{"formula": "LiMgNiSn", "sg": "F-43m", "xc": "r²SCAN", "unit-cell volume (Z = 4) [Å³]": 245.4}
{"formula": "ordered Si0.75Ge0.25S2", "sg": "P1", "xc": "rVV10", "unit-cell volume [Å³]": 282.1, "number of atoms in the cell": 12}
{"formula": "Ga2Mg2S2Se3", "sg": "P-3m1", "xc": "r2SCAN+D3(BJ)", "unit-cell volume (9 atoms) [Å³]": 197.1}
{"formula": "Cu3Ni8", "sg": "C2/m", "xc": "EAM (force field)", "unit-cell volume [Å³]": 248.5, "number of formula units Z": 2}
{"formula": "Ag", "sg": "Im-3m", "xc": "EAM (force field)", "unit-cell volume [Å³]": 34.38, "number of atoms in the cell": 2}
{"formula": "LaMnSbO6", "sg": "P312", "xc": "rVV10+U", "unit-cell volume [Å³]": 123.3, "number of atoms in the cell": 9}
{"formula": "paraguanajuatite (Bi2Se3)", "xc": "PET-OMAD-S+D3(BJ) (machine-learned potential)", "unit-cell volume (hexagonal axes, Z = 3) [Å³]": 398.5}
{"formula": "ordered GaSb0.75As0.25", "sg": "R3m", "xc": "r²SCAN", "unit-cell volume (hexagonal axes, 24 atoms) [Å³]": 655.8}
{"formula": "CuGaSe4Zn2", "sg": "I-4", "xc": "r²SCAN", "unit-cell volume (Z = 2) [Å³]": 356.5, "volume per atom [Å³]": 22.28}
{"formula": "CaYCu2Sn2", "sg": "P3m1", "xc": "r²SCAN", "unit-cell volume (Z = 1) [Å³]": 133.4, "volume per atom [Å³]": 22.24}
{"formula": "BiMgSbSe4", "sg": "C2/m", "xc": "MACE-MPA-0+D3(BJ) (machine-learned potential)", "unit-cell volume [Å³]": 731.3, "number of atoms in the cell": 28, "volume per atom [Å³]": 26.12}
{"formula": "C6H16Al2Cl4N2", "sg": "P-1", "xc": "rVV10", "unit-cell volume [Å³]": 332.2, "number of atoms in the cell": 30}